Calculations on trigonal Tl₃(BH₄)Cl₂ [P3m1, #156] with vdW-DF-cx yield a cell volume (Z = 1) of 203.9 Å³ and a volume per atom of 20.39 Å³.
With DFT-r2SCAN, we obtain for tetragonal HgZnTe₂ [P-4m2, #115] a cell volume of 127.4 Å³ and a number of formula units Z of 1.
With DFT (LDA), we obtain for tetragonal Ti₂Nb₂C₃N [I4/mmm, #139] a cell volume of 163.4 Å³ and a number of atoms in the cell of 16.
Calculations on rhombohedral La₂GaCoO₆ [R-3, #148] with DFT-HSE06 yield a cell volume (hexagonal axes, Z = 3) of 337.9 Å³ and a volume per atom of 11.26 Å³.
With DFT-PBEsol, we obtain for monoclinic Cd₂Mn₃O₈ [C2/m, #12] a cell volume of 288.1 Å³, a number of atoms in the cell of 26 and a volume per atom of 11.08 Å³.
Calculations on rock-salt BaTe [Fm-3m] with DFT-PBE yield a cell volume (8 atoms) of 352.5 Å³ and a volume per atom of 44.06 Å³.
With DFT-r2SCAN, we obtain for orthorhombic CsNbTe₃ [C222₁, #20] a cell volume of 744.6 Å³, a number of atoms in the cell of 20 and a volume per atom of 37.23 Å³.
Calculations on hexagonal MoP with PET-OMAD-S (machine-learned potential) yield a cell volume of 28.15 Å³ and a number of atoms in the cell of 2.